Calculated properties

When BaGeB₂Se₆ (P1) is calculated with DFT (r2SCAN) (remark: signs depend on the cell's orientation), the ionic contribution to the Pockels coefficient r22 is 0.48 pm/V, the ionic contribution to the Pockels coefficient r11 is 0.55 pm/V, the ionic contribution to the Pockels coefficient r53 is -0.07 pm/V, the ionic contribution to the Pockels coefficient r31 is -0.11 pm/V, the ionic contribution to the Pockels coefficient r61 is -0.11 pm/V and the ionic contribution to the Pockels coefficient r13 is 0.75 pm/V.
When the (001) surface of YNiAu (P21/c) (13.7 Å film) is calculated with hybrid DFT (HSE06), the theoretical bandgap energy is 0.00 eV.
We ran DFT (r2SCAN) on a (101̄1) slab of InLaO₃ (P6₃/mmc) (terminated by a half layer of La over 2 O) and found that its position of filled surface states above the valence band edge is 0.25 eV and its scalar surface stress ½ Tr f (positive if tensile) is 0.1 N/m.
When Ir₃Co (Imm2) is calculated with DFT (r2SCAN), the density of states at the Fermi energy including spin-orbit interaction is 0.75 per eV per atom and the spin-orbit-corrected cohesive energy E_coh is 5.95 eV/atom.
When MnLi₂O₂ (P3̄m1) is calculated with r²SCAN+U, the EFG Vzz (Li) is 0.072 ×10²¹ V/m², the (Vxx − Vyy)/Vzz at the Li site is 0.04, the absolute value of the nuclear quadrupole coupling constant of lithium is 0.069 MHz, the highest NQR transition frequency for Li is 0.035 MHz, the EFG Vzz (Mn) is -0.29 ×10²¹ V/m² and the (Vxx − Vyy)/Vzz at the Mn site is 0.33.
We ran r²SCAN+D3(BJ)-ATM on a (100) slab of PdPtZr₆ (I4/mmm) (d_slab = 4.7 Å) and found that its electron work function is 3.82 eV.
When a (010) slab of SbPO₄ (P2₁/m) (terminated by O over SbPO₂) is calculated with r²SCAN+rVV10, the position of filled surface states above the valence band edge is 0.17 eV, the onset of empty surface states below the bulk CB edge is 0.15 eV and the scalar surface stress ½ Tr f (positive if tensile) is 0.8 N/m.
When beta-Sr₂GeN₂ is calculated with HSE06 with spin–orbit coupling, the Seebeck coefficient S of the undoped material at 300 K is -11 uV/K, the Seebeck coefficient S of the undoped material at 600 K is -13 uV/K and the Seebeck coefficient S of the undoped material at 900 K is -14 uV/K.
When Hg₃Cd₄MgS₈ (P3m1) is calculated with DFT-LDA (remark: doubtful: it includes the strain energy of another functional's geometry), the E_form is -0.60 eV/atom.
We ran DFT (r2SCAN) on CsCl-type OsZr and found that its Fermi-level density of states is 0.18 per eV per atom.
We ran r²SCAN with HSE06 band edges on Sb on Te's site in KCu3Te2 (C2/m) (site 4i at 0.2 0 0.7) and found that its acceptor ionization energy (-/0) is 0.03 eV and its trap depth Ec − Et (-/0) is 1.33 eV.
We ran r²SCAN+rVV10 on LiCs₂Cl₃ (C2/c) and found that its shortest Li–Cl bond length is 2.35 Å and its shortest Cs–Cl bond length is 3.41 Å.
When PuSc₂Ag₂S₆ (C2/m) is calculated with DFT (r2SCAN), the spacing between the uppermost valence band and the next one of like spin is 0.03 eV.
When interstitial C in diamond (C) is calculated with hybrid DFT (HSE06), the M_tot (q = +1) is 1 μ_B, the M_tot (q = -1) is 1 μ_B and the M_tot (q = -2) is 0 μ_B.
We ran hybrid DFT (HSE06) on Ta₃NpNa₄N₈ (R3̄m) and found that its theoretical bandgap energy is 1.56 eV.
We ran hybrid DFT (HSE06) on V₂NiF₁₂ (P1̄) and found that its largest unsigned sphere-projected magnetic moment among nickel sites is 1.76 μ_B.